First-principles data

tetragonal HfZr2Ni4Bi2Sb2 (#121), evaluated at temperature T = 300 K / r2SCAN / cubic forces at classical thermal displacements percent of harmonic 14 / four phonon percent of heat carrying phonons scattering 3 / tunnelling percent of conductivity 2
orthorhombic molybdic oxide (#33), evaluated at temperature T = 300 K / r2SCAN / cubic forces at classical thermal displacements percent of harmonic 14 / four phonon percent of heat carrying phonons scattering 10 / tunnelling percent of conductivity 11
orthorhombic CuMgO2 (#67), evaluated at temperature T = 300 K / r2SCAN / cubic forces at classical thermal displacements percent of harmonic 17 / four phonon percent of heat carrying phonons scattering 8 / tunnelling percent of conductivity 2
alpha-strontium metasilicate (#15), evaluated at temperature T = 600 K / r2SCAN / cubic forces at classical thermal displacements percent of harmonic 20 / four phonon percent of heat carrying phonons scattering 14 / tunnelling percent of conductivity 27